Compound, Space group, System, Theory, Remark, Result
monoclinic PaGeO4Br, "C2/m, #12", -, r²SCAN shifted to the HSE06 gap, -, refractive index at 589 nm (along b) 2.02; refractive index at 589 nm (at 5° from c) 2.16; refractive index at 589 nm (nearly perpendicular to the bc plane) 2.25
orthorhombic YTe2Se, "Cmcm, #63", -, r²SCAN+rVV10, -, states at the Fermi level 0.15 per eV per atom
"silicon(001) with a tungsten disilicide overlayer, with interfacial Zn", -, -, r²SCAN with HSE06 band edges, this method failed its lab check, electron barrier 0.61 eV; hole barrier 0.50 eV
rhombohedral GaAlP2 (gallium aluminum phosphide), "R3m, #160", p-type carriers, HSE06 + SOC, -, Seebeck coefficient at 900 K (doping 1e+18 per cm³) 703 μV/K; Seebeck coefficient at 900 K (doping 1e+19 per cm³) 504 μV/K; Seebeck coefficient at 900 K (doping 1e+20 per cm³) 309 μV/K; Seebeck coefficient at 900 K (doping 1e+21 per cm³) 131 μV/K
Zr2FeCo6, C2/m, -, DFT (r2SCAN), -, calculated band gap 0.00 eV
tetragonal CdAl2SnSb4 (cadmium aluminum tin antimonide), "I-4, #82", -, hybrid DFT (HSE06), -, calculated band gap 0.72 eV
BaCaAg17, R3m, -, DFT (r2SCAN), -, mean Bader basin volume (Ba) 25.8 Å³; mean Bader basin volume (Ca) 15.8 Å³; mean Bader basin volume (Ag) 20.0 Å³
cubic Mn-Pd-Ga compound MnPd2Ga, "Fm-3m, #225", -, AM05, -, density of states within about 0.2 eV of the Fermi level 0.496 states/eV per atom; mean Fermi velocity 6.497 10⁵ m/s; spin polarisation near the Fermi level -20.62 %; largest spin moment on one atom 3.797 μB